Task: estimate the SevenNet-l3i5+D3(BJ) (machine-learned potential) result for chalcopyrite InCuSe2 [I-42d].
Answer: cell volume V 390.6 Å³, number of formula units Z 4 and volume per atom 24.41 Å³

Task: estimate the r²SCAN result for AlRu4Ti3 [I4/mmm].
Answer: cell volume V 225.8 Å³ and number of atoms in the cell 16

Q: What does rSCAN give for L10 FeNi [P4/mmm]?
A: The cell volume V is 22.17 Å³ and the number of formula units Z is 1.

Task: estimate the r²SCAN result for TaNbS5 [Immm].
Answer: cell volume V (28 atoms) 689.6 Å³

Task: estimate the r²SCAN result for KBrF6 [R-3m].
Answer: cell volume V (hexagonal axes) 362.4 Å³ and number of atoms in the cell 24

Q: What does r²SCAN give for TiHfN2 [P63/mmc]?
A: The cell volume V is 84.16 Å³ and the number of formula units Z is 2.

Q: What does DFT-LDA give for rocksalt VC?
A: The cell volume V (Z = 4) is 68.50 Å³.

Q: What does PBE+D3(BJ) give for LiSbNF [R3m]?
A: The cell volume V (hexagonal axes) is 170.9 Å³, the number of atoms in the cell is 12 and the volume per atom is 14.24 Å³.

Task: estimate the r²SCAN result for TiHfNiAu [P4mm].
Answer: cell volume V 65.34 Å³ and number of atoms in the cell 4

Task: estimate the GGA-PBE result for ordered Si0.5Sn0.5 [P2/c].
Answer: cell volume V (4 atoms) 88.31 Å³ and volume per atom 22.08 Å³

Q: What does GGA-PBEsol give for AlGaAsSb [P3m1]?
A: The cell volume V is 102.8 Å³ and the number of formula units Z is 1.

Task: estimate the GGA-PBEsol result for AgAu3O4 [P1].
Answer: cell volume V (Z = 2) 249.9 Å³